Computed values

compound	symmetry	theory	result
Zr2TaTe6	C2/m	r²SCAN+rVV10	E_exfol 22.5 meV/Å^2; layer exfoliation energy (ΔE_exf) 98 meV per atom; exfoliation energy from a more stable stacking 22.7 meV/Å^2; N(EF) of the monolayer 0.41 per eV per atom; work function of the layer 4.75 eV
As2Te3	P2_1/m	r²SCAN+rVV10	E_exfol 21.0 meV/Å^2; layer exfoliation energy (ΔE_exf) 60 meV per atom; IE (monolayer) 5.08 eV
Mn3FeCl8	C2/m	r²SCAN+U+rVV10	E_exfol 12.6 meV/Å^2; layer exfoliation energy (ΔE_exf) 49 meV per atom; IE (monolayer) 7.24 eV; electron affinity (EA) of a single layer 4.15 eV
CaS2O6	R3	r²SCAN+rVV10	E_exfol 8.2 meV/Å^2; layer exfoliation energy (ΔE_exf) 24 meV per atom; IE (monolayer) 8.55 eV; electron affinity (EA) of a single layer 2.06 eV
MnGe2S4	R-3m	r²SCAN+rVV10	E_exfol 20.5 meV/Å^2; exfoliation energy per unit area without the van der Waals term 4.12 meV/Å^2
Zr2PSe2	R-3m	r²SCAN+rVV10	E_exfol 22.4 meV/Å^2; layer exfoliation energy (ΔE_exf) 54 meV per atom; N(EF) of the monolayer 0.29 per eV per atom; work function of the layer 5.45 eV; out-of-plane distance between a layer's outermost nuclei 6.27 Å
YbBiCl6	C2	r²SCAN+rVV10	E_exfol 9.9 meV/Å^2; layer exfoliation energy (ΔE_exf) 50 meV per atom; IE (monolayer) 7.99 eV
SbSeS5	P1	r²SCAN+rVV10	E_exfol 14.9 meV/Å^2; layer exfoliation energy (ΔE_exf) 66 meV per atom; vacuum level difference between the two sides of the monolayer 0.45 eV
GaSbS3	Pnma	r²SCAN+rVV10	E_exfol 22.2 meV/Å^2; layer exfoliation energy (ΔE_exf) 78 meV per atom; IE (monolayer) 5.77 eV
FrPb2F5	I4/mmm	r²SCAN+rVV10	E_exfol 25.7 meV/Å^2; layer exfoliation energy (ΔE_exf) 72 meV per atom; IE (monolayer) 5.49 eV
Sr2CaBi2Cu2O8	Ccc2	r²SCAN+rVV10	E_exfol 23.0 meV/Å^2; layer exfoliation energy (ΔE_exf) 22 meV per atom; work function of the layer 2.15 eV; out-of-plane distance between a layer's outermost nuclei 12.32 Å; layer strain upon isolation from the bulk 0.0 %
BTe	R-3m	r²SCAN+rVV10	E_exfol 17.6 meV/Å^2; layer exfoliation energy (ΔE_exf) 49 meV per atom; IE (monolayer) 5.11 eV
SiTe2	P2_1/c	r²SCAN+rVV10	E_exfol 15.1 meV/Å^2; layer exfoliation energy (ΔE_exf) 77 meV per atom; IE (monolayer) 5.32 eV
SrIr	R-3m	r²SCAN+rVV10	E_exfol 38.4 meV/Å^2; layer exfoliation energy (ΔE_exf) 154 meV per atom; N(EF) of the monolayer 0.71 per eV per atom; work function of the layer 2.76 eV; net magnetic moment of the monolayer 0.82 μB per formula unit
Y4P2Se	R-3m	r²SCAN+rVV10	E_exfol 122.1 meV/Å^2; layer exfoliation energy (ΔE_exf) 237 meV per atom; N(EF) of the monolayer 0.53 per eV per atom; work function of the layer 3.46 eV; net magnetic moment of the monolayer 2.41 μB per formula unit
TiGeTe	P4/nmm	r²SCAN+rVV10	E_exfol 29.2 meV/Å^2; layer exfoliation energy (ΔE_exf) 64 meV per atom; N(EF) of the monolayer 0.33 per eV per atom; work function of the layer 4.93 eV; out-of-plane distance between a layer's outermost nuclei 6.63 Å